According to r²SCAN+rVV10, R-3m RbHoSe2(0001) on P63/mmc WSe2(0001) has a separation work of 0.21 J m⁻², a d$_{min}$ (film–substrate) of 3.46 Å and an interfacial dipole shift of -1.78 eV.
According to r²SCAN+rVV10, amorphous In66Al16Ga11Sn7 oxide (remark: a learned potential made the glass) has a dens. of 6.09 g/cm^3.
At the GGA-PBEsol level, Si$_{3}$Ge$_{7}$ in R3m shows a lowest zone-centre optic mode frequency (negative when imaginary) of 47.83 1/cm.
According to HSE, HfBaAs$_{2}$O$_{8}$ in C2/m has a calculated smallest valence-to-conduction band gap at the same k-point of 6.216 eV.
According to r²SCAN with spin–orbit coupling, p-type conduction in NbO$_{2}$ in C2/m (remark: The undoped crystal's own electrons and holes change the coefficient by 10 μV/K or more up to 10²¹ per cm³ at 300 K, up to 10²¹ at 600 K and up to 10²¹ at 900 K, and the second set's often at heavier doping and lower temperature too. Those values, of which some even have their sign reversed, hang on the overlap, and on giving electrons and holes the same relaxation time. r2SCAN can close a real gap. HSE06 gives these bands a gap of 0.33 eV) has a thermoelectric power at 900 K and a carrier density of 1e+18 cm⁻³ of -45 μV K⁻¹, a thermoelectric power at 900 K and a carrier density of 1e+19 cm⁻³ of -45 μV K⁻¹, a thermoelectric power at 900 K and a carrier density of 1e+20 cm⁻³ of -41 μV K⁻¹ and a thermoelectric power at 900 K and a carrier density of 1e+21 cm⁻³ of 0 μV K⁻¹.
According to r²SCAN, InHf3F15 in R-3c (at 300 K) has a median heat-carrier MFP of 8.4 nm, a median speed of heat-carrying phonons of 2.5 km/s and a thermal-conductivity-weighted median phonon lifetime of 3.1 ps.
According to r²SCAN, Ga$_{3}$Pt$_{2}$Ca$_{2}$Ge in Cm has a bare conduction-electron plasma energy E$_{p}$ of 4.73 eV, a lowest bare plasma energy over all polarisations of 4.03 eV, a lowest-energy plasmon of 13.98 eV, a plasmonic quality factor −ε$_{1}$/ε$_{2}$ at 633 nm of 0.14, a solar absorptance at zero transmittance of 41 % and a visible light transmittance of a 10 nm film of 30 %.
According to r²SCAN, SnInRh$_{4}$Ba$_{2}$ in P$\bar{3}$m1 has an unsigned quadrupole coupling constant (QCC) of In of 531 MHz, a highest NQR transition frequency for In of 88.6 MHz, a Sn-site V$_{zz}$ of 13.3 ×10²¹ V/m² and an asymmetry parameter η of the Sn EFG tensor of 0.00.
At the HSE06 with spin–orbit coupling level, p-type conduction in CdHgMg$_{2}$Se$_{4}$ in I$\bar{4}$2m shows a peak thermoelectric power factor per relaxation time at 300 K for a thermopower magnitude of 100 μV/K or more of 8.2 ×10¹⁰ W/(m K² s).
At the r²SCAN+rVV10 level, NbTe4 in P4/mcc (remark: metallic, and in good metals electrons carry most of the heat) shows a B/G of 1.71, a longitudinal wave speed c$_{L}$ of 3.34 km/s, a transverse speed of sound of 1.91 km/s, a mean sound velocity v$_{m}$ of 2.13 km/s, a Debye temp. of 205 K and a minimum lattice thermal conductivity of 0.42 W/(m·K).
At the r²SCAN+U level, V$_{7}$BaO$_{9}$ in P4/mmm shows a shear modulus of 109 GPa, a Young modulus of 268 GPa, a Poisson's ratio σ of 0.23, a mass per unit volume of 5.52 g/cm^3, a bulk modulus −V(∂P/∂V) of 165 GPa and a universal anisotropy factor A$_{U}$ of 0.25.
At the r²SCAN level, skutterudite CoAs3 in Im-3 shows a Co-site V$_{zz}$ of -2.25 ×10²¹ V/m², an asymmetry parameter η of the Co EFG tensor of 0.00, an unsigned quadrupole coupling constant (QCC) of Co of 22.9 MHz, a highest NQR transition frequency for Co of 4.90 MHz, an As-site V$_{zz}$ of -13.9 ×10²¹ V/m² and an asymmetry parameter η of the As EFG tensor of 0.66.
At the r²SCAN+rVV10 level, TaSe$_{2}$ in Fmm2 shows an average Bader charge of Ta of 1.64 e and an average Bader charge of Se of -0.82 e.
According to HSE, FeP$_{2}$O$_{7}$ in P2$_{1}$/m has a calculated band gap in one spin channel of 8.01 eV.
At the r²SCAN level, Ga$_{2}$PdMg$_{2}$(0 1 0) in C2/m (Ga2PdMg2 termination above Ga2PdMg2) shows a surface energy per unit area of 1.04 J m⁻².
At the PET-OMat-S (machine-learned potential) level, FeMn$_{2}$Ti$_{3}$ in P4/mmm ((001) biaxial strain, ε = -1.5%) shows a lowest zone-centre optic mode frequency (negative when imaginary) of 110.1 1/cm.